Computed values

Compound  Space group  Method  Result
LaPd₇Cu₅  Imm2  r2SCAN  shear modulus 50.6 GPa; Young's modulus 137 GPa; Poisson ratio 0.35; density 10.3 g/cm³; hydrostatic bulk modulus 151 GPa; universal anisotropy index 0.09
Ti₅CoPd₄  Pmm2  r2SCAN  shear modulus 52.1 GPa; Young's modulus 141 GPa; Poisson ratio 0.35; density 7.96 g/cm³; hydrostatic bulk modulus 156 GPa; universal anisotropy index 1.0
TiMoSb₄  Cm  r2SCAN  shear modulus 67.3 GPa; Young's modulus 164 GPa; Poisson ratio 0.22; density 7.92 g/cm³; hydrostatic bulk modulus 95.8 GPa; universal anisotropy index 0.44
Ca₂₃CeW₇PoO₄₈  P-1  r2SCAN  shear modulus 66 GPa; Young's modulus 168 GPa
TiAlGe  Cmcm  r2SCAN  shear modulus 83 GPa; Young's modulus 202 GPa
LaCF  C2/m  r2SCAN+rVV10  shear modulus 43 GPa; Young's modulus 113 GPa
Ca₂Sn₃Bi₃  P-62m  r2SCAN+rVV10  shear modulus 22.1 GPa; Young's modulus 56.1 GPa; Poisson ratio 0.27; density 7.38 g/cm³; hydrostatic bulk modulus 40.2 GPa; universal anisotropy index 0.22
La₄CBi₂  I4/mmm  r2SCAN+rVV10  shear modulus 22.8 GPa; Young's modulus 60.4 GPa; Poisson ratio 0.32; density 7.41 g/cm³; hydrostatic bulk modulus 56.0 GPa; universal anisotropy index 2.6
Sb2O5  C2/c  r2SCAN+rVV10  shear modulus 91 GPa; Young's modulus 229 GPa
defect chalcopyrite CdGa₂S₄  -  r2SCAN+rVV10  shear modulus 23 GPa; Young's modulus 60 GPa
CrRhAs  P-62m  r2SCAN  shear modulus 67 GPa; Young's modulus 177 GPa
Ba₂Zr₂O₅  P4/mmm  r2SCAN  shear modulus 79.3 GPa; Young's modulus 194 GPa; Poisson ratio 0.22; density 6.07 g/cm³; hydrostatic bulk modulus 106 GPa; universal anisotropy index 0.61